First-principles data

cubic K₃MnO₄ (potassium manganate(V)) [P2₁3] by r2SCAN+U → volume per atom 17.3 Å^3/atom
orthorhombic InAl₃N₄ [Amm2], (001)-plane biaxial strain: +3%, cell clamped out of plane by vdW-DF2 → calculated lowest direct band-gap energy E_dir 2.077 eV
tetragonal Y₂Pd₄SnGe₃ [P4̄m2] by DFT (r2SCAN) → elastic constant C11 149 GPa, elastic constant C12 83.9 GPa, elastic constant C13 112 GPa, elastic constant C33 159 GPa, elastic constant C44 38.0 GPa, elastic constant C66 38.7 GPa
orthorhombic BaPdO₂ [Cmcm], T = 600 K by DFT (r2SCAN) → median group speed of heat-carrying modes in the direction of best heat conduction 2.6 km s⁻¹, median relaxation time of heat-carrying phonons along the highest-κ direction 1.7 ps
rhombohedral Na₈OI₃Br₃ [R3̄m] by r2SCAN+rVV10 → E_above_hull 54 meV atom⁻¹, cohesive energy of the solid 2.93 eV/atom, theoretical density 3.11 g/cc, DFT+SOC formation energy -1.539 eV/atom
trigonal La₂Au₄GeBi [P3̄m1] by DFT (r2SCAN) → N_5d(E_F) of La in states/(eV·La atom) 0.58, N_4f(E_F) of La in states/(eV·La atom) 0.071, N_5d(E_F) of Au in states/(eV·Au atom) 0.087, N_4s(E_F) of Ge in states/(eV·Ge atom) 0.029, N_4p(E_F) of Ge in states/(eV·Ge atom) 0.66, N_6s(E_F) of Bi in states/(eV·Bi atom) 0.023
I4/m Zr5Te4(110) on I41/amd ZrSiO4(110) by r2SCAN+rVV10 → smallest cross-interface atomic separation 2.17 angstrom, interfacial dipole -0.51 eV
trigonal BiGaTeO₆ [P312] by G0W0 from r2SCAN (with r2SCAN's spin-orbit coupling added) → calculated direct bandgap E_g,dir (G0W0 with SOC) 3.68 eV, smallest vertical gap minus band gap by single-shot GW including spin-orbit effects 0.03 eV
triclinic Li₇CuSi₄O₁₂ [P1] by DFT (r2SCAN) → self-trapping energy E_ST of a hole 1.16 eV, single-particle level of the hole polaron measured from the VBM 2.35 eV
monoclinic TlCuTe [P2₁/m] by r2SCAN+rVV10 → E_form -0.17 eV/atom
GeBSe4 [I41/a] by r2SCAN+rVV10 → unscreened intraband plasma energy 3.14 eV, lowest bare plasma energy over all polarisations 0.25 eV, lowest plasmon frequency 1.42 eV, width of the transparent region above the plasmon frequency 0.08 eV, solar absorptivity of the opaque material 69 %, daylight transmission at 10 nm thickness 80 %
C10H18CaO5 [P-1], electrons by r2SCAN + spin-orbit coupling (remark: The electrons are so heavy that they may hop rather than move in bands, which the calculation assumes) → thermopower at 900 K for a doping level of 1e+18 cm⁻³ -771 μV K⁻¹, thermopower at 900 K for a doping level of 1e+19 cm⁻³ -573 μV K⁻¹, thermopower at 900 K for a doping level of 1e+20 cm⁻³ -374 μV K⁻¹, thermopower at 900 K for a doping level of 1e+21 cm⁻³ -171 μV K⁻¹
monoclinic BeCdHg₄Zn₂Te₈ [Cm] by SG4 (remark: doubtful: it includes the strain energy of another functional's geometry) → E_form -0.18 eV/atom
monoclinic V₂RuIrRh₈ [C2/m], applied [100]–[010] shear of +3.6% by HSE12s → density of states within about 0.4 eV of the Fermi energy 0.601 states/eV per atom
orthorhombic AgPdSnSe₄ [Imma], 119Sn Mössbauer spectrum by DFT (r2SCAN) → Sn isomer shift relative to CaSnO₃ or SnO₂ 1.61 mm/s, tin quadrupole splitting Δ 0.51 mm/s, electric field gradient V_zz at Sn -6.16 ×10²¹ V/m², asymmetry parameter of the electric field gradient at Sn 0.07
monoclinic Ta₂W₂Se₆TeS [Cm] by rVV10 → E_form -0.58 eV/atom
RbTmS₂(0001)/AgInS₂(101) by r2SCAN+rVV10 → W_sep 0.27 J m-2, smallest cross-interface atomic separation 3.27 angstrom, interfacial dipole -2.99 eV
hexagonal TiAuAl [P6₃/mmc], +1.5% biaxial strain parallel to (101̄0) by LDA+SOC → density of states within about 0.2 eV of the Fermi energy 0.976 states/eV per atom
orthorhombic Ba₂ZnAs₂ [Ibam] by r2SCAN+rVV10 → u_rms(Ba) along a at 298 K 0.114 angstrom, root mean square displacement (RMSD) of Ba along the crystallographic b axis at 298 K 0.108 angstrom, u_rms of Ba along c at 298 K 0.112 angstrom, u_rms(Zn) along a at 298 K 0.108 angstrom, root mean square displacement (RMSD) of Zn along the crystallographic b axis at 298 K 0.114 angstrom, u_rms of Zn along c at 298 K 0.106 angstrom
tetragonal TaNb₂W₃ [P4/mmm] by OFR2 → calculated band gap 0.00 eV
cubic Ga₇AlSb₈ [F4̄3m], antisite Sb on the Al sublattice (SbAl) by r2SCAN+rVV10 with HSE06 band edges (remark: further charges may be stable) → (+2/+1) defect level above the top of the valence band 0.34 eV, (+2/+1) defect level below the bottom of the conduction band 0.58 eV, (+1/0) defect level above the top of the valence band 0.74 eV, (+1/0) defect level below the bottom of the conduction band 0.19 eV
triclinic K₂Au₂SnS₄ [P1̄], holes by r2SCAN + spin-orbit coupling → thermopower at 300 K for a doping level of 1e+18 cm⁻³ 533 μV K⁻¹, thermopower at 300 K for a doping level of 1e+19 cm⁻³ 336 μV K⁻¹, thermopower at 300 K for a doping level of 1e+20 cm⁻³ 154 μV K⁻¹, thermopower at 300 K for a doping level of 1e+21 cm⁻³ 29 μV K⁻¹
hexagonal Mo₉Se₁₁ [P6₃/m] by DFT (r2SCAN) → CIELAB lightness L* 67, a* coordinate in CIELAB color space -2, CIE 1976 b* coordinate -1, chroma in the CIE L*a*b* colour space 2
triclinic C₁₂H₁₂N₂O₂S [P1̄] by r2SCAN+rVV10 → B/G 2.06, P-wave velocity V_P 3.64 km s⁻¹, transverse sound velocity 1.98 km s⁻¹, average speed of sound 2.20 km s⁻¹, Debye temperature 311 K, minimum lattice thermal conductivity κ_min 0.95 W m⁻¹ K⁻¹
tetragonal HfGa₂Al₃ [P4̄m2] by DFT (r2SCAN) → optical absorption per unit volume of a small spherical particle in water between 400 and 700 nm 11 μm²/μm³, optical absorption per unit volume of a small spherical particle in water between 700 and 1350 nm 4.3 μm²/μm³
orthorhombic SrAu₄Al [Cmcm] by DFT (r2SCAN) → DOS at E_F with SOC 0.31 per eV per atom
monoclinic Ir₃Zn₇ (100) surface [C2/m], 20.0-Å-thick slab by DFT-PBEsol → E_surf 1.96 J m-2
orthorhombic ZrNbNiSi₃ [Amm2] by PET-OMat-S (machine-learned potential) → G_VRH 73.02 GPa, Young's modulus E in the Hill approximation 185.7 GPa, Poisson's ratio (Hill) 0.272, longitudinal sound velocity v_l (polycrystalline) 6.349 km s⁻¹, isotropic aggregate V_S 3.554 km s⁻¹, elastic Debye temperature θ_D 470.8 K
CuZn3InS5 [P1], Ag substituting for Zn (site 6 of 6), 1 in 12 by DFT (r2SCAN) → calculated largest spacing between adjacent energy levels near the Fermi level 1.374 eV, calculated E_LUMO − E_HOMO 0.000 eV
orthorhombic TaCr₂N [Cmmm] by r2SCAN+rVV10 → calculated band gap 0.00 eV
monoclinic NH₄Ga(NH₃)F₄ [C2/m], holes by HSE06 + spin-orbit coupling → maximum S²σ/τ at 300 K 16 ×10¹⁰ W/(m K² s), maximum S²σ/τ at 600 K 19 ×10¹⁰ W/(m K² s), maximum S²σ/τ at 900 K 20 ×10¹⁰ W/(m K² s)
ZnInGaO4 [R3m] by DFT (r2SCAN) → r2SCAN electronic dielectric constant 4.09 [experimental value: ZnInGaO4 (phase not stated): electronic permittivity 3.6]